First-principles data

compound, space group, method, remark, result
Ba3SSe2, P-3m1, DFT-PBEsol, -, unit cell volume (6 atoms) 204.6 Å³
CsBiSb, C2/m, r²SCAN+rVV10, -, conventional cell volume 530.0 Å³; number of atoms in the cell 12; volume per atom 44.17 Å³
eta-Cu2In, P63/mmc, AM05, -, cell volume V (6 atoms) 88.21 Å³
Cu2CdPbTe4, I-42m, PET-OMat-S (machine-learned potential), -, volume of the unit cell 510.2 Å³; number of atoms in the cell 16
K5Na2Mg7H8F13, P-4m2, DFT-r2SCAN, -, unit-cell volume (Z = 1) 431.9 Å³
zincblende tantalum carbide, -, SCAN, -, cell volume V (8 atoms) 110.1 Å³
AuGaClBr3, P1, DFT-PBEsol, -, volume of the conventional unit cell (Z = 1) 203.2 Å³
Ba2NaIn, Immm, PET-MAD-S 1.6 (machine-learned potential), -, unit cell volume (Z = 2) 329.8 Å³
Ca3Bi2O, Cmcm, r²SCAN+rVV10, -, unit cell volume 631.7 Å³; number of atoms in the cell 24; volume per atom 26.32 Å³
GaB5N6, P-62m, r²SCAN+D3(BJ), -, unit cell volume (Z = 1) 114.8 Å³
RbK3Na2Sb2, P3m1, DFT-r2SCAN, -, cell volume V 308.7 Å³; number of formula units Z 1
CdSnSTe, I-4m2, PET-OMat-S (machine-learned potential), -, cell volume (16 atoms) 431.5 Å³
LiAlS2 (lithium aluminum disulfide), P41212, DFT-r2SCAN, -, cell volume (Z = 4) 327.8 Å³
TiCuGe, I4/mmm, DFT-r2SCAN, -, cell volume V (12 atoms) 173.4 Å³
CsRbO, C2/m, vdW-DF-cx, -, cell volume (12 atoms) 371.3 Å³; volume per atom 30.94 Å³
LiBe2(BO3)Cl2, C2, r²SCAN+rVV10, -, volume of the unit cell (Z = 2) 256.0 Å³
ordered CaHf0.5Zr0.5O3, P4/mmm, DFT-r2SCAN, -, cell volume V 137.5 Å³; number of atoms in the cell 10
Cd2YPO6, R-3, vdW-DF-cx, -, cell volume (hexagonal axes) 337.5 Å³; number of atoms in the cell 30
AuTe2Cl, Cmcm, r²SCAN+D4, -, unit cell volume (Z = 4) 430.6 Å³; volume per atom 26.91 Å³
WMoCo6, P-6m2, SevenNet-0 (machine-learned potential), -, cell volume V 92.63 Å³; number of formula units Z 1
AlGaN2, P4/mmm, DFT-r2SCAN, -, unit cell volume 35.72 Å³; number of atoms in the cell 4
SnZnSSe, P3m1, PET-OMat-S (machine-learned potential), -, unit cell volume (4 atoms) 117.1 Å³; volume per atom 29.27 Å³
Hf4Co4Ge7, I4/mmm, DFT-r2SCAN, -, volume of the conventional unit cell 885.0 Å³; number of formula units Z 4; volume per atom 14.75 Å³
InGaTe2, P63mc, SevenNet-0+D3(BJ) (machine-learned potential), -, unit cell volume 262.3 Å³; number of atoms in the cell 8
Y2CN2O2, P63/mmc, DFT-PBEsol, -, volume of the unit cell 191.3 Å³; number of atoms in the cell 14; volume per atom 13.66 Å³
IrRu8, I4/mmm, DFT-r2SCAN, -, cell volume (18 atoms) 246.3 Å³
SrAl2Ge2, Fmmm, optB88-vdW, doubtful: it relaxed to a cell whose proportions differ from the given one's by over 8%, cell volume (Z = 4) 453.3 Å³; volume per atom 22.67 Å³
CrNi2Ir, P42/mmc, DFT-r2SCAN, -, unit cell volume (16 atoms) 191.8 Å³
Sr8CuN4, R-3m, DFT-PBEsol, -, "volume of the conventional unit cell (hexagonal axes, 39 atoms) 1066 Å³; volume per atom 27.34 Å³"
BeZn3S3Se, R3m, DFT-PBEsol, -, "unit cell volume (hexagonal axes, 24 atoms) 448.1 Å³"
HfTiV2Ge2, Cmcm, MACE-MPA-0 (machine-learned potential), -, volume of the unit cell 384.2 Å³; number of atoms in the cell 24
SrZrO3 (strontium zirconate), C2/m, PET-OMat-S (machine-learned potential), -, unit cell volume (Z = 4) 313.9 Å³; volume per atom 15.69 Å³